LaPtCuIn2 (space group P4/nmm); r2SCAN; L* value 79; a* value -4; CIELAB b* 17; CIELAB chroma C* 18
ordered Sc0.5In0.25Al0.25N (space group #65); r2SCAN; wavenumber of the lowest-lying optical phonon at the Brillouin zone centre (negative if imaginary) 140.5 cm⁻¹; isotropic average of the lattice thermal conductivity tensor at room temperature 9.145 W/(m·K); average lattice thermal conductivity of the isotopically pure crystal at room temperature 9.149 W/(m·K)